Calculated properties

LaMg5Sb4 [P-3m1] by r2SCAN+rVV10 → volume of the conventional unit cell 274.2 Å³, number of atoms in the cell 10, volume per atom 27.42 Å³
Sr3(SO4)F4 [Pmma] by HSE → unit cell volume 351.4 Å³, number of formula units Z 2
Heusler Pd2TiSn [Fm-3m] by SCAN → unit cell volume 261.4 Å³, number of formula units Z 4
Ta12Ir3Rh [Fm-3, No. 202] by r²SCAN → unit cell volume 1090 Å³, number of atoms in the cell 64
rhombohedral GeSe by GGA-PBEsol → unit cell volume (hexagonal axes, 6 atoms) 130.8 Å³
Na2Sc2MoO6 [C2/m, No. 12] by r2SCAN+U → volume of the unit cell 278.3 Å³, number of formula units Z 2, volume per atom 12.65 Å³
LaRh2Zn2B [P4/mmm] by HSE12s → unit cell volume (Z = 1) 98.53 Å³
ordered PdSe0.75S1.25 [P3m1, No. 156] by rVV10 → unit cell volume (12 atoms) 231.2 Å³
Sn2CGe [P-4m2, No. 115] by GGA-PBEsol → conventional cell volume (4 atoms) 86.58 Å³, volume per atom 21.64 Å³
PbZn3Te2Se2 [Cmm2, No. 35] by HSE → conventional cell volume 458.4 Å³, number of atoms in the cell 16, volume per atom 28.65 Å³
Y4NiAl [F-43m, No. 216] by r²SCAN → volume of the unit cell (Z = 16) 2421 Å³, volume per atom 25.22 Å³
Ba2SiTe4 [P21/m, No. 11] by r2SCAN+rVV10 → unit-cell volume (14 atoms) 519.1 Å³
ZrTi2MoN4 [R3m, No. 160] by CHGNet 0.3.0 (machine-learned potential) → unit cell volume (hexagonal axes, 24 atoms) 250.1 Å³
Lu3Ru2Ge3 [Cmcm] by GGA-PBEsol → unit-cell volume 593.1 Å³, number of atoms in the cell 32
PbSiGe2 [C2/m, No. 12] by r2SCAN+rVV10 → volume of the conventional unit cell 412.1 Å³, number of atoms in the cell 16
W2MoSeS3Te2 [Cm, No. 8] by r2SCAN+D3(BJ) → cell volume (18 atoms) 374.7 Å³, volume per atom 20.82 Å³